Crystal & Symmetry & Case & Theory & Remark & Result \\
\hline
MnNiTeS & R3m & - & r²SCAN+rVV10 & - & volume scaling exponent of the magnetic moment 0.51; bulk modulus −V(∂P/∂V) 31.7 GPa \\
Zn$_{5}$Ir$_{2}$Sr & Immm & - & r²SCAN & - & bare conduction-electron plasma energy E$_{p}$ 4.55 eV; minimum unscreened ħω_p over polarizations 4.07 eV; energy of the lowest-lying plasmon 11.34 eV; −ε$_{1}$/ε$_{2}$ at 633 nm 0.30; α$_{s}$ (opaque sample) 39 %; VLT (10 nm film) 26 % \\
Ta$_{2}$BaS$_{6}$ & C2/m & - & PET-OMat-S (machine-learned potential) & - & volume per atom 27.6 Å³ per atom \\
Ce3GaS6 & Cmc21 & - & r²SCAN & - & μ$_{0M}$ 0.14 T \\
KNiP3O9 & R3 & at 600 K & r²SCAN+U & - & cubic anharmonic force as a percentage of the harmonic force at classical thermal displacements 19; four-phonon percentage of the total scattering rate of heat-carrying phonons 18; percentage contribution of tunneling to thermal conductivity 22 \\
HfP$_{2}$O$_{6}$F$_{2}$ & P-3m1 & - & r²SCAN+rVV10 & - & P–O nearest-neighbor distance 1.51 Å; P–F nearest-neighbor distance 1.55 Å; Hf–O nearest-neighbor distance 2.05 Å \\
Ni2CuSn & Pmmn & - & HSE & - & electronic density of states near the Fermi level (within about 0.2 eV) 0.318 states/eV per atom \\
AlCu$_{3}$S$_{4}$ & I-42m & - & GGA-PBEsol & - & frequency of the lowest Γ-point optical mode (negative values denote imaginary frequencies) 93.10 cm⁻¹ \\
Tb$_{2}$BaS$_{4}$ & Pnma & substitutional nitrogen impurity at the sulfur site (NS), site 4c at 0.08 0.25 0.58 & r²SCAN+rVV10 with HSE06 band edges & further charges may be stable & number of unpaired spins in charge state +2 1; number of unpaired spins in charge state -1 0.00 \\
Cr$_{12}$Al$_{2}$Zn$_{3}$Se$_{24}$ & I-4m2 & - & r²SCAN & - & zinc 3d occupation number per atom 10; centre of gravity of the occupied Zn 3d states with respect to the top of the valence band -7.13 eV; aluminum 3p occupation number per atom 1.6; chromium 3d occupation number per atom 4.7; centre of gravity of the occupied Cr 3d states with respect to the top of the valence band -2.16 eV; selenium 4p occupation number per atom 4.7 \\
In$_{3}$Sc$_{5}$N$_{8}$ & Immm & - & GGA-PBEsol & - & polycrystalline transverse sound velocity 4.604 km/s; θ$_{D}$ from the mean sound velocity 669.1 K \\
PbTeO3 & P41 & Sb on Te's site, in the growth that favours it most & r²SCAN with HSE06 band edges & - & ΔE$_{f}$(q = +3) with the Fermi energy at the VBM -1.11 eV; ΔE$_{f}$(q = -1) with the Fermi energy at the VBM 2.96 eV \\
NpPb$_{2}$Li$_{3}$Se$_{6}$ & C2/m & - & r²SCAN+rVV10 & - & avg. Bader vol. (Li) 4.1 Å3; avg. Bader vol. (Pb) 23.8 Å3; avg. Bader vol. (Np) 20.1 Å3; avg. Bader vol. (Se) 34.4 Å3 \\
BaSr2CaS4 & Cmmm & - & PET-OMat-S (machine-learned potential) & - & polycrystalline transverse sound velocity 2.926 km/s; θ$_{D}$ from the mean sound velocity 317.8 K \\
Mn6O5F7 & C2 & - & r²SCAN+U & - & volume scaling exponent of the magnetic moment 0.06; bulk modulus −V(∂P/∂V) 123 GPa \\
RhNi$_{2}$Co & I-4m2 & - & r²SCAN & - & electric field gradient (EFG) V$_{zz}$ at cobalt nuclei 2.39 ×10²¹ V/m²; η$_{Q}$(Co) 0.00; magnitude of e²qQ/h at the Co site 24.3 MHz; highest Co NQR frequency 5.20 MHz; electric field gradient (EFG) V$_{zz}$ at rhodium nuclei 0.60 ×10²¹ V/m²; η$_{Q}$(Rh) 0.00 \\
C$_{12}$H$_{13}$BrO$_{3}$ & P2$_{1}$ & - & r²SCAN+rVV10 & - & conduction-band effective mass 7.00 m_e \\
Hf$_{2}$PbSrS$_{2}$O$_{4}$ & Cm & - & GGA-PBEsol & doubtful: the cell and its end members may not have kept one structure & energy relative to the composition-weighted average of SrPbHf$_{2}$O$_{6}$ and SrPbHf$_{2}$S$_{6}$ in their Imm2 forms 30.44 meV atom⁻¹ \\
TlNb$_{8}$Hf$_{4}$Si$_{12}$Sb$_{8}$Te$_{4}$ & I4/mmm & - & r²SCAN+rVV10 & - & formation enthalpy -0.57 eV/atom \\
MnAuPt$_{6}$ & Fm-3m & - & SCAN & not the ground state & total magnetic moment per atom 0.64 μB per atom \\
Pd$_{2}$MgCa$_{2}$ & Immm & - & r²SCAN & - & ε$_{2}$^inter(3 eV) 5.3; ε$_{2}$^inter(5 eV) 3.7 \\
Na$_{2}$TeBr$_{6}$ & Fm-3m & - & rSCAN & - & conduction-band effective mass 0.37 m_e \\
Na2SrZnBi2 & Pmc21 & - & r²SCAN+rVV10 & - & calculated band gap including spin-orbit coupling 0.00 eV \\
Mg$_{3}$Cd$_{3}$S$_{2}$Te$_{4}$ & P3m1 & - & r²SCAN & without LO-TO splitting & highest optical phonon frequency at Γ 374 cm⁻¹ \\
Ni5CuP & P4/mmm & on the lattice of Pt5CuP & PBEsol+DMFT & - & largest local d moment surviving at long times in the paramagnet 0.729 μ_B; largest equal-time local magnetic moment of any d shell 1.048 μ_B \\
Pt$_{3}$Mg$_{2}$Sc$_{3}$ & P6$_{3}$/mcm & - & r²SCAN & - & ε$_{2}$^inter(3 eV) 11; ε$_{2}$^inter(5 eV) 8.8 \\
β-MgCl$_{2}$ & - & at 600 K & r²SCAN+rVV10 & - & κ$_{L}$ ∥ a (within one 100 nm grain) 4.2 W m⁻¹ K⁻¹; single-grain lattice thermal conductivity κ$_{l}$ (b axis, 100 nm grain) 4.2 W m⁻¹ K⁻¹; intragranular κ$_{lat}$ along the c axis (grain size 100 nm) 0.55 W m⁻¹ K⁻¹ \\
Sc2Pt2SbAs & Pm & - & r²SCAN shifted to the HSE06 gap & - & refractive index in the long-wavelength limit 4.26; electronic part of the relative permittivity (ε$_{el}$) 18.1; refractive index at 589 nm 4.83; long-wavelength birefringence 0.021; Δn(589 nm) 0.076; direct absorption onset at α = 1 μm⁻¹ 0.48 eV \\
Sc2MgCoC & P4/mmm & - & r²SCAN & - & bare conduction-electron plasma energy E$_{p}$ 2.54 eV; minimum unscreened ħω_p over polarizations 1.77 eV; energy of the lowest-lying plasmon 14.16 eV; α$_{s}$ (opaque sample) 49 %; VLT (10 nm film) 29 %; hyperbolic spectral bandwidth Δ(ħω) 0.00 eV \\
RbVBP$_{2}$O$_{9}$H & P2$_{1}$/c & - & r²SCAN+U and HSE06 & - & electronic part of the relative permittivity (ε$_{el}$) 2.61; ε$_{ion}$ 3.94; index of refraction 1.62; refractive index anisotropy (Δn) 0.050; below-gap reflectance 0.055; high-frequency polarizability α$_{∞}$ 15.6 Å³ per formula unit \\
Y6NiGe2 & P-62m & - & r²SCAN & - & μ$_{0M}$ 0.15 T; spin polarisation at the Fermi level 84 % \\
Bi$_{2}$GaIn$_{9}$ & P4/mmm & - & r²SCAN & - & product of resistivity and electron mean free path along the least favourable axis 12.7 ×10⁻¹⁶ Ω m² \\